PBEsol predicts that cubic Sr2Si (Fm-3m) has a cell volume V (12 atoms) of 429.8 Å³. r2SCAN+rVV10 predicts that CaThAs₂ (R3̄m) has a conventional cell volume (hexagonal axes, 12 atoms) of 326.8 Å³ and a volume per atom of 27.23 Å³.